BiScIrO6 (space group P-31c) by r2SCAN meta-GGA -> bulk modulus 125 GPa
W4AlC2As (space group P-6m2) by MACE-MPA-0 (machine-learned potential) (remark: doubtful: the cell is unstable against strain in DFT) -> bulk modulus 202 GPa
ScNbRh4 (space group F-43m) by HSE06 hybrid DFT -> bulk modulus 226 GPa
La2RuAgC (space group P4/mmm) by r2SCAN meta-GGA -> bulk modulus 96 GPa
Ta5Ga2As (space group Fmmm) by r2SCAN meta-GGA -> bulk modulus 201 GPa
MgCoB4 (space group Pbam) by r2SCAN meta-GGA -> bulk modulus 211 GPa
Ca5ZnGa4 (space group P4/mmm) by r2SCAN meta-GGA -> bulk modulus 41 GPa
Hg3OCl4 (space group P2_13) by r2SCAN meta-GGA -> bulk modulus 22 GPa